{"formula": "Ba4BiInO8", "sg": "Cmmm", "xc": "r2SCAN", "formation energy per atom [eV per atom]": -2.37}
{"formula": "AmB2Fr2O7", "sg": "C2/c", "xc": "r2SCAN", "Fr-site Vzz [×10²¹ V/m²]": -20.0, "asymmetry parameter of the electric field gradient at Fr": 0.99, "B-site Vzz [×10²¹ V/m²]": 2.46, "asymmetry parameter of the electric field gradient at B": 0.46, "B NQCC (absolute value) [MHz]": 2.42, "highest NQR transition frequency for B [MHz]": 1.25}